SCAN+rVV10 run on Al3Sc2YN6 (P-3m1), neutral Sc_Y, pure-element reservoirs, 48-atom supercell (remark: doubtful: it includes the strain energy of another functional's geometry) finished: E_f = -1.13 eV
AM05 run on wurtzite BP (P63mc), neutral P interstitial, 36-atom cell, B-rich (remark: doubtful: it includes the strain energy of another functional's geometry) finished: E_f = 7.69 eV
r2SCAN+rVV10 run on ordered Hg0.5Cd0.5Te (P-4m2), neutral v_Te, μ_Te at the Te-rich limit finished: E_f = 1.80 eV
DFT-LDA run on SnSi2As4 (P-42m), neutral Si_i, pure-element reservoirs, 28-atom supercell (remark: doubtful: it includes the strain energy of another functional's geometry) finished: E_f = 1.63 eV